Simulation summary

At the r²SCAN level, the erbium sulfide ErS<sub>2</sub> (I4/mmm) shows a density of 6.66 g/cm³, an energy above competing phases of 134 meV/atom and a states at Fermi level of 0.13 per eV per atom.
According to r2SCAN+rVV10, tetragonal Rb2PdI5 (P4/mmm, #123) has a density of 4.49 g/cm³, an energy above competing phases of 22 meV/atom, a cohesive energy of 2.62 eV/atom and a states at Fermi level of 0.16 per eV per atom.
According to r2SCAN+U, the gallium chromium vanadium oxide GaCrVO<sub>4</sub> (Imma) has a density of 5.42 g/cm³ and an energy above competing phases of 8 meV/atom.
According to GGA-PBEsol, C5 Ge3 Si8 (I-4m2) has a density of 3.812 g/cm³, a mean distance to the nearest neighbour of 2.004 Å, a lattice constant a of 6.663 Å, a lattice constant c of 9.862 Å, a mean distance from C to its 4 nearest neighbours of 1.968 Å and a mean distance from Ge to its 4 nearest neighbours of 2.278 Å.
According to GGA-PBE, Cl1 K1 O4 (I4<sub>1</sub>/amd) has a density of 2.15 g/cm³, an energy above competing phases of 57 meV/atom and a cohesive energy of 3.08 eV/atom. Experiment gives Cl1 K1 O4 (phase not stated) a density of 2.5298 g/cm³ (orthorhombic).
According to r2SCAN+rVV10, the rubidium palladium sulfide Rb<sub>2</sub>PdS<sub>2</sub> (Immm) has a density of 4.39 g/cm³, an energy above competing phases of -70 meV/atom and a cohesive energy of 3.52 eV/atom.
At the r2SCAN+rVV10 level, the strontium beryllium oxide SrBe<sub>3</sub>O<sub>4</sub> (P-62c) shows a density of 3.67 g/cm³, an energy above competing phases of -4 meV/atom and a cohesive energy of 6.16 eV/atom.
At the r²SCAN level, Bi1 C1 Hf2 (P6<sub>3</sub>/mmc) shows a density of 13.23 g/cm³, an energy above competing phases of 28 meV/atom, a cohesive energy of 6.32 eV/atom and a states at Fermi level of 0.41 per eV per atom.
According to r2SCAN+D4, Br3 Ga1 Se6 (C2/m) has a density of 3.83 g/cm³ and an energy above competing phases of 19 meV/atom.
According to r2SCAN+U, Mn1 O4 S1 (I4<sub>1</sub>/amd) has a density of 3.76 g/cm³. When Mn1 O4 S1 (α, Cmcm) is measured, the density is 3.46 g/cm³ (X-ray density, from lattice constants).
According to r²SCAN, Ca2MnGe2 (Cmcm) has a density of 4.10 g/cm³, an energy above competing phases of 16 meV/atom, a cohesive energy of 3.69 eV/atom and a states at Fermi level of 0.26 per eV per atom.
At the optB86b-vdW level, AuSbTe3 (R3m) shows a density of 8.26 g/cm³, an energy above competing phases of 41 meV/atom and a states at Fermi level of 0.64 per eV per atom.
At the r2SCAN+rVV10 level, Cs2Mn3O4 (Ibam) shows a density of 5.29 g/cm³ and a cohesive energy of 4.38 eV/atom.
According to r2SCAN+U+rVV10, the cobalt niobium bromide CoNbBr<sub>6</sub> (P1) has a density of 4.53 g/cm³ and an energy above competing phases of 76 meV/atom.
At the r²SCAN level, the lithium copper vanadium oxide Li<sub>3</sub>Cu<sub>3</sub>V<sub>2</sub>O<sub>8</sub> (C2/c) shows a density of 4.10 g/cm³, an energy above competing phases of 20 meV/atom and a cohesive energy of 4.98 eV/atom.
According to GGA-PBEsol, intermetallic PtAg<sub>2</sub> (P-3m1) has a density of 14.33 g/cm³, a mean distance to the nearest neighbour of 2.794 Å, a lattice constant a of 2.794 Å, a lattice constant c of 7.040 Å and a mean distance from the Ag site to its 12 nearest neighbours of 2.822 Å.
At the r²SCAN level, the potassium zinc phosphide KZnP (P6<sub>3</sub>/mmc) shows a density of 3.10 g/cm³ and a cohesive energy of 2.50 eV/atom.
According to r2SCAN+U+rVV10, the lithium manganese oxide LiMnO<sub>2</sub> (I4<sub>1</sub>/amd) has a density of 4.45 g/cm³ and a states at Fermi level of 0.13 per eV per atom. Experimentally, LiMnO2 (orthorhombic, Pmmn) has a density of 4.2 g/cm³.
According to r²SCAN, Dy2 Ge1 Mo1 O8 (I-4m2) has a density of 6.29 g/cm³.
According to GGA-PBE, Ba2SrAs2 (P-3m1) has a density of 4.61 g/cm³ and a cohesive energy of 3.33 eV/atom.
According to r2SCAN+rVV10, Cl2 F2 Hf1 (I4/mmm) has a density of 4.01 g/cm³, an energy above competing phases of 97 meV/atom and a cohesive energy of 5.26 eV/atom.
At the GGA-PBE level, Cu5ZnAl3 (P-62m) shows a density of 6.47 g/cm³, an energy above competing phases of 52 meV/atom, a cohesive energy of 3.37 eV/atom and a states at Fermi level of 0.27 per eV per atom.
According to r²SCAN, the barium strontium tin selenide BaSr<sub>2</sub>SnSe<sub>4</sub> (P4/mmm) has a density of 4.90 g/cm³, an energy above competing phases of 63 meV/atom and a cohesive energy of 4.23 eV/atom.
At the r2SCAN+U level, the iron oxide FeO (Immm) shows a density of 5.84 g/cm³. Experimentally, FeO (wüstite, NaCl type, Fm-3m) has a density of 5.7 g/cm³ (iron-deficient Fe1-xO).